Simulation summary

Task: estimate the DFT-HSE06 result for migration of the F_O–Va_O pair in trigonal GeO2 (P3_121) (α-quartz, charge state +1).
Answer: migration barrier for 3D diffusion 3.64 eV and highest transition-state energy among solute hops 2.46 eV